formula & symmetry & method & result \\
\hline
skutterudite EuOs$_{4}$Sb$_{12}$ & - & DFT-LDA & E$_{form}$ -0.17 eV atom⁻¹ \\
AlLiP$_{2}$S$_{6}$ & C2/c, monoclinic & r²SCAN+rVV10 & cell volume per atom 20.5 Å3/atom \\
Cd$_{2}$Cs$_{3}$Pb$_{2}$Rb & Pm, monoclinic & r²SCAN & E$_{hull}$ 2 meV per atom; cohesive energy 1.60 eV atom⁻¹; ρ$_{calc}$ 4.98 g/cc; E$_{form}$ (SOC) -0.293 eV atom⁻¹ \\
AgMnAs2O7 & C2 & r²SCAN+U & calculated direct band gap 0.64 eV \\